Computed values

| Formula | Space group | System | Functional | Share of the heat-carrying phonons' scattering that is by four-phonon collisions at 300 K by the Boltzmann equation in HSE06 [%] | Free path beyond which half of the heat is carried at 300 K by the Boltzmann equation in HSE06 [nm] |
|---|---|---|---|---|---|
| PtSbAs | Pca2₁ | temperature: 300 | hybrid DFT (HSE06) | 2.5 | 180.1 |